formula; symmetry; case; functional; result
barysilite (Pb8MnSi6O21); -; -; r2SCAN+U; "magnitude of ms(Mn) with SOC 4.31 μB; net spin magnetic moment including spin–orbit interaction 5.00 μB per formula unit"
BaYBS4; P21/m; -; r2SCAN shifted to the HSE06 gap; "n (λ = 589 nm, E at 51° to a) 2.41; refractive index along the b axis at 589 nm 2.42; n (λ = 589 nm, E at 32° to c) 2.47"
AgSnSb (silver tin antimonide); P3m1; +1% (0001) biaxial strain; WC; calculated band-gap energy 0.0 eV
Ti2Ta2Ge3Si5; C2; substitutional In impurity at the Si site (next to 4 Ge, 5 Si, 3 Ta and 2 Ti), 1 of 10 replaced; HSE06; electronic DOS in a window of about ±0.4 eV centered on the Fermi energy 0.226 states/eV per atom
Y-Mg-Bi compound Y6Mg5Bi; Immm; (100) slab, Y6Mg5Bi termination above Y6Mg5Bi; r2SCAN; E_vac − EF 3.7 eV
Eu2RhH7 (europium rhodium hydride); C2/c; -; r2SCAN; "volume magnetization μ0M 1.46 T; spin polarization ratio at the Fermi level 100 %"
lammerite (Cu3(AsO4)2); P21/c; -; r2SCAN; "bulk modulus divided by modulus of rigidity 2.22; compressional wave velocity 5.80 km/s; sound velocity vT (shear mode) 3.07 km/s; mean acoustic wave velocity 3.44 km/s; Debye temperature (ΘD) 454 K; κph,min 1.3 W/(m·K)"
Rb2Na2IrO4; P21/c; -; r2SCAN; "hull distance 0.0 meV atom⁻¹; E_coh 3.87 eV per atom; ρ_calc 5.18 g/cm^3; SOC-corrected formation energy -1.411 eV per atom"